First-principles data

r2SCAN meta-GGA gives ScPdAuAl intermetallic (No. 216) a states at the Fermi level of 0.46 per eV per atom.
HSE06+BSE gives Kr (krypton) (No. 225) a binding energy of the lowest direct exciton of 2.007 eV, an energy of the lowest bright exciton of 6.644 eV and a refractive index at 589 nm with excitons of 1.480. Measurements on Kr (fcc, Fm-3m) find an exciton binding energy of 1.53 eV (Wannier series Rydberg, fitted for n >= 2). Measurements on Kr (solid, Fm-3m) find a refractive index of 1.346 (at 546.1 nm, solid at the triple point).